First-principles data

When Ba2TiSiP4 (space group Fddd) is calculated with PET-MAD, harmonic, on a structure that the potential relaxed and DFT didn't, the ratio of the lowest phonon gap's upper edge to its lower (1 if there is no gap) by a learned potential is 1.09, the zero-point energy by a learned potential is 39.3 meV per atom and the vibrational entropy at 298 K by a learned potential is 259.2 J/(mol K).
We ran a learned potential, harmonic, on a structure that the potential relaxed and DFT didn't on Ag8InAl6MoF32 (space group P-1) and found that its ratio of the lowest phonon gap's upper edge to its lower (1 if there is no gap) by a learned potential is 1.02, its zero-point energy by a learned potential is 54.6 meV per atom and its vibrational entropy at 298 K by a learned potential is 1234 J/(mol K).
When HfTi3O5 (space group C2/m, No. 12) is calculated with PET-OMat, harmonic, on a structure that the potential relaxed and DFT didn't, the ratio of the lowest phonon gap's upper edge to its lower (1 if there is no gap) by a learned potential is 1, the zero-point energy by a learned potential is 63.0 meV per atom and the vibrational entropy at 298 K by a learned potential is 170.1 J/(mol K).
When Zn2O(CN2) (space group P-4m2, No. 115) is calculated with PET-MAD, harmonic, on a structure that the potential relaxed and DFT didn't, the ratio of the lowest phonon gap's upper edge to its lower (1 if there is no gap) by a learned potential is 1.19, the zero-point energy by a learned potential is 88.8 meV per atom and the vibrational entropy at 298 K by a learned potential is 117.0 J/(mol K).
We ran a learned potential, harmonic, on a structure that the potential relaxed and DFT didn't on Na2LiMnF5 (space group Ima2) and found that its ratio of the lowest phonon gap's upper edge to its lower (1 if there is no gap) by a learned potential is 1, its zero-point energy by a learned potential is 47.6 meV per atom and its vibrational entropy at 298 K by a learned potential is 227.7 J/(mol K).
We ran a learned potential, harmonic, on a structure that the potential relaxed and DFT didn't on CaNdNiTaO6 (space group Pc, No. 7) and found that its ratio of the lowest phonon gap's upper edge to its lower (1 if there is no gap) by a learned potential is 1.03, its zero-point energy by a learned potential is 62.0 meV per atom and its vibrational entropy at 298 K by a learned potential is 207 J/(mol K).
When Co3Si5 (space group R-3m, No. 166) is calculated with PET-MAD, harmonic, on a structure that the potential relaxed and DFT didn't, the ratio of the lowest phonon gap's upper edge to its lower (1 if there is no gap) by a learned potential is 1.06, the zero-point energy by a learned potential is 52.8 meV per atom and the vibrational entropy at 298 K by a learned potential is 165.6 J/(mol K).
When GeSb2Se6 (space group P-1) is calculated with PET-MAD, harmonic, on a structure that the potential relaxed and DFT didn't, the ratio of the lowest phonon gap's upper edge to its lower (1 if there is no gap) by a learned potential is 1.04, the zero-point energy by a learned potential is 23.4 meV per atom and the vibrational entropy at 298 K by a learned potential is 385.2 J/(mol K).
We ran a learned potential, harmonic, on a structure that the potential relaxed and DFT didn't on Cs2Ba2OTe2 (space group I4/mmm, No. 139) and found that its ratio of the lowest phonon gap's upper edge to its lower (1 if there is no gap) by a learned potential is 1, its zero-point energy by a learned potential is 17.5 meV per atom and its vibrational entropy at 298 K by a learned potential is 345.8 J/(mol K).
When Ti2MoCr (space group Pmma, No. 51) is calculated with PET-OMat, harmonic, on a structure that the potential relaxed and DFT didn't, the ratio of the lowest phonon gap's upper edge to its lower (1 if there is no gap) by a learned potential is 1, the zero-point energy by a learned potential is 35.6 meV per atom and the vibrational entropy at 298 K by a learned potential is 116.0 J/(mol K).
We ran a learned potential, harmonic, on a structure that the potential relaxed and DFT didn't on MgMnF6 (space group R-3) and found that its ratio of the lowest phonon gap's upper edge to its lower (1 if there is no gap) by a learned potential is 1.08, its zero-point energy by a learned potential is 64.1 meV per atom and its vibrational entropy at 298 K by a learned potential is 157.6 J/(mol K).
We ran a learned potential, harmonic, on a structure that the potential relaxed and DFT didn't on Zr2Si (space group I4/mcm, No. 140) and found that its ratio of the lowest phonon gap's upper edge to its lower (1 if there is no gap) by a learned potential is 1.2, its zero-point energy by a learned potential is 39.6 meV per atom and its vibrational entropy at 298 K by a learned potential is 81.9 J/(mol K).
We ran PET-MAD, harmonic, on a structure that the potential relaxed and DFT didn't on AuIrO4 (space group R-3m, No. 166) and found that its ratio of the lowest phonon gap's upper edge to its lower (1 if there is no gap) by a learned potential is 1.1, its zero-point energy by a learned potential is 66.8 meV per atom and its vibrational entropy at 298 K by a learned potential is 121.8 J/(mol K).
When Ba3RuO5 (space group Pnnm, No. 58) is calculated with PET-OMat, harmonic, on a structure that the potential relaxed and DFT didn't, the ratio of the lowest phonon gap's upper edge to its lower (1 if there is no gap) by a learned potential is 1.08, the zero-point energy by a learned potential is 43.3 meV per atom and the vibrational entropy at 298 K by a learned potential is 256.5 J/(mol K).
When Sr6Mg2Cd13As14 (space group P-3, No. 147) (element: Cd) is calculated with a learned potential, harmonic, on a structure that the potential relaxed and DFT didn't, the ratio of the lowest phonon gap's upper edge to its lower (1 if there is no gap) by a learned potential is 1.23, the zero-point energy by a learned potential is 23.7 meV per atom, the vibrational entropy at 298 K by a learned potential is 1421 J/(mol K), the mean frequency of Cd's vibrations by a learned potential is 94 cm⁻¹ and the root-mean-square displacement of Cd along one axis at 298 K by a learned potential is 0.125 Å.
We ran PET-MAD, harmonic, on a structure that the potential relaxed and DFT didn't on NbRu (space group Pm-3m, No. 221) and found that its ratio of the lowest phonon gap's upper edge to its lower (1 if there is no gap) by a learned potential is 1, its zero-point energy by a learned potential is 25.6 meV per atom and its vibrational entropy at 298 K by a learned potential is 75.2 J/(mol K).
We ran PET-MAD, harmonic, on a structure that the potential relaxed and DFT didn't on RhAu3Sb2 (space group P21/c, No. 14) and found that its ratio of the lowest phonon gap's upper edge to its lower (1 if there is no gap) by a learned potential is 1, its zero-point energy by a learned potential is 20.8 meV per atom and its vibrational entropy at 298 K by a learned potential is 266.4 J/(mol K).
When Ni7B (space group C2/m) is calculated with PET-OMat, harmonic, on a structure that the potential relaxed and DFT didn't, the ratio of the lowest phonon gap's upper edge to its lower (1 if there is no gap) by a learned potential is 1.41, the zero-point energy by a learned potential is 44.7 meV per atom and the vibrational entropy at 298 K by a learned potential is 205.6 J/(mol K).
We ran a learned potential, harmonic, on a structure that the potential relaxed and DFT didn't on ZnO3H4 (space group P1, No. 1) and found that its ratio of the lowest phonon gap's upper edge to its lower (1 if there is no gap) by a learned potential is 1.1, its zero-point energy by a learned potential is 194.0 meV per atom and its vibrational entropy at 298 K by a learned potential is 112.8 J/(mol K).
When Ca3NbO5 (space group P21/c, No. 14) is calculated with PET-MAD, harmonic, on a structure that the potential relaxed and DFT didn't, the ratio of the lowest phonon gap's upper edge to its lower (1 if there is no gap) by a learned potential is 1.06, the zero-point energy by a learned potential is 59.6 meV per atom and the vibrational entropy at 298 K by a learned potential is 174.6 J/(mol K).
When chalcopyrite LiGaTe2 (space group I-42d, No. 122) is calculated with a learned potential, harmonic, on a structure that the potential relaxed and DFT didn't, the ratio of the lowest phonon gap's upper edge to its lower (1 if there is no gap) by a learned potential is 1.15, the zero-point energy by a learned potential is 32.2 meV per atom and the vibrational entropy at 298 K by a learned potential is 147.6 J/(mol K).
When Y2SbO5 (space group P-1, No. 2) is calculated with PET-MAD, harmonic, on a structure that the potential relaxed and DFT didn't, the ratio of the lowest phonon gap's upper edge to its lower (1 if there is no gap) by a learned potential is 1, the zero-point energy by a learned potential is 61.5 meV per atom and the vibrational entropy at 298 K by a learned potential is 165.6 J/(mol K).
When Sc2IrIn8 (space group P4/mmm) is calculated with a learned potential, harmonic, on a structure that the potential relaxed and DFT didn't, the ratio of the lowest phonon gap's upper edge to its lower (1 if there is no gap) by a learned potential is 1, the zero-point energy by a learned potential is 22.3 meV per atom and the vibrational entropy at 298 K by a learned potential is 452 J/(mol K).
When GdBO3 (space group Pnma, No. 62) is calculated with a learned potential, harmonic, on a structure that the potential relaxed and DFT didn't, the ratio of the lowest phonon gap's upper edge to its lower (1 if there is no gap) by a learned potential is 1.49, the zero-point energy by a learned potential is 93.8 meV per atom and the vibrational entropy at 298 K by a learned potential is 89.0 J/(mol K).
When LaZr3N5 (space group Cmcm) is calculated with PET-MAD, harmonic, on a structure that the potential relaxed and DFT didn't, the ratio of the lowest phonon gap's upper edge to its lower (1 if there is no gap) by a learned potential is 1, the zero-point energy by a learned potential is 61.6 meV per atom and the vibrational entropy at 298 K by a learned potential is 181.8 J/(mol K).
We ran PET-MAD, harmonic, on a structure that the potential relaxed and DFT didn't on HfNiAs2 (space group P63/mmc, No. 194) and found that its ratio of the lowest phonon gap's upper edge to its lower (1 if there is no gap) by a learned potential is 1.04, its zero-point energy by a learned potential is 30.4 meV per atom and its vibrational entropy at 298 K by a learned potential is 134.0 J/(mol K).
When Y2IrO5 (space group C2/m, No. 12) is calculated with PET-OMat, harmonic, on a structure that the potential relaxed and DFT didn't, the ratio of the lowest phonon gap's upper edge to its lower (1 if there is no gap) by a learned potential is 1, the zero-point energy by a learned potential is 61.6 meV per atom and the vibrational entropy at 298 K by a learned potential is 160.0 J/(mol K).
When ZnTi2GeS6 (space group Imma, No. 74) is calculated with PET-MAD, harmonic, on a structure that the potential relaxed and DFT didn't, the ratio of the lowest phonon gap's upper edge to its lower (1 if there is no gap) by a learned potential is 1, the zero-point energy by a learned potential is 38.4 meV per atom and the vibrational entropy at 298 K by a learned potential is 294 J/(mol K).
We ran a learned potential, harmonic, on a structure that the potential relaxed and DFT didn't on Sc2W3GeSi3 (space group Pnma, No. 62) (element: Ge) and found that its ratio of the lowest phonon gap's upper edge to its lower (1 if there is no gap) by a learned potential is 1.03, its zero-point energy by a learned potential is 44.7 meV per atom, its vibrational entropy at 298 K by a learned potential is 231.3 J/(mol K), its mean frequency of Ge's vibrations by a learned potential is 225 cm⁻¹ and its root-mean-square displacement of Ge along one axis at 298 K by a learned potential is 0.059 Å.
We ran a learned potential, harmonic, on a structure that the potential relaxed and DFT didn't on Ni3InGeSi (space group P-6m2) (element: In) and found that its ratio of the lowest phonon gap's upper edge to its lower (1 if there is no gap) by a learned potential is 1.18, its zero-point energy by a learned potential is 36.2 meV per atom, its vibrational entropy at 298 K by a learned potential is 181.8 J/(mol K), its mean frequency of In's vibrations by a learned potential is 131 cm⁻¹ and its root-mean-square displacement of In along one axis at 298 K by a learned potential is 0.088 Å.
When Ga2AlN3 (space group Cmc21, No. 36) is calculated with a learned potential, harmonic, on a structure that the potential relaxed and DFT didn't, the ratio of the lowest phonon gap's upper edge to its lower (1 if there is no gap) by a learned potential is 1.03, the zero-point energy by a learned potential is 86.6 meV per atom and the vibrational entropy at 298 K by a learned potential is 81.6 J/(mol K).
We ran PET-MAD, harmonic, on a structure that the potential relaxed and DFT didn't on Sr2Al2O5 (space group Cc, No. 9) and found that its ratio of the lowest phonon gap's upper edge to its lower (1 if there is no gap) by a learned potential is 1.3, its zero-point energy by a learned potential is 70.2 meV per atom and its vibrational entropy at 298 K by a learned potential is 182.7 J/(mol K).